Compound, Symmetry, Functional, Result
orthorhombic Y4Pd3Cu, Pmm2, r2SCAN, imaginary part of the interband dielectric function at 0.5 eV 46; imaginary part of the interband dielectric function at 0.75 eV 44; imaginary part of the interband dielectric function at 1 eV 32; imaginary part of the interband dielectric function at 1.25 eV 25; imaginary part of the interband dielectric function at 1.5 eV 17; imaginary part of the interband dielectric function at 2 eV 14
orthorhombic Hf3Pd4Zn4, Immm, r2SCAN, imaginary part of the interband dielectric function at 3 eV 12; imaginary part of the interband dielectric function at 5 eV 8.3
orthorhombic CaNi2Al5, Immm, r2SCAN, imaginary part of the interband dielectric function at 3 eV 18; imaginary part of the interband dielectric function at 5 eV 6.6
Hf4AuGaC2, P-6m2, r2SCAN, imaginary part of the interband dielectric function at 3 eV 12; imaginary part of the interband dielectric function at 5 eV 8.1
tetragonal Ba5SnGe2, I4/mcm, r2SCAN, imaginary part of the interband dielectric function at 0.5 eV 5.3; imaginary part of the interband dielectric function at 0.75 eV 9.1; imaginary part of the interband dielectric function at 1 eV 11; imaginary part of the interband dielectric function at 1.25 eV 12; imaginary part of the interband dielectric function at 1.5 eV 14; imaginary part of the interband dielectric function at 2 eV 14
tetragonal Ag4Au4Ga, I4/mmm, r2SCAN, imaginary part of the interband dielectric function at 0.5 eV 109; imaginary part of the interband dielectric function at 0.75 eV 61; imaginary part of the interband dielectric function at 1 eV 33; imaginary part of the interband dielectric function at 1.25 eV 19; imaginary part of the interband dielectric function at 1.5 eV 11; imaginary part of the interband dielectric function at 2 eV 5.3
tetragonal Ba4HfNb9O18, P4/mmm, r2SCAN, imaginary part of the interband dielectric function at 3 eV 8.2; imaginary part of the interband dielectric function at 5 eV 5.5
Li2AuCd2, C2/m, r2SCAN, imaginary part of the interband dielectric function at 0.5 eV 61; imaginary part of the interband dielectric function at 0.75 eV 33; imaginary part of the interband dielectric function at 1 eV 19; imaginary part of the interband dielectric function at 1.25 eV 14; imaginary part of the interband dielectric function at 1.5 eV 12; imaginary part of the interband dielectric function at 2 eV 8.0